At the TASK level, C16H30Si2 (space group P-1) (under an applied pressure of 2 GPa) shows a reciprocal of the direction-averaged inverse hole effective mass of 2.362 mₑ. At the r2SCAN+rVV10 level, As4 Ba2 Sn1 Zn2 (space group C2/m) shows a Fermi-level DOS including spin-orbit effects of 0.05 per eV per atom. According to r2SCAN shifted to the HSE06 gap, Ir1 K2 O4 Rb2 (space group C2/m) has a calculated blueshift of the absorption onset from the bandgap of 0.08 eV, a direct absorption edge (α = 10 μm⁻¹) of 4.03 eV, a direct contribution to the absorption coefficient at 589 nm of 0.00 per μm and a photovoltaic efficiency limit of a 0.5 μm film from direct optical transitions of 5.7 %. According to r2SCAN and r2SCAN+rVV10, In4 S5 Se1 (space group Pmmn) (remark: has imaginary modes) has a high-frequency dielectric constant of 7.19, a refractive index (RI) of 2.68, an optical birefringence of 0.137, a below-bandgap Fresnel reflectance of 0.209, an α_el of 39.1 Å³ per formula unit and a highest infrared-active longitudinal optical mode frequency of 373 cm-1.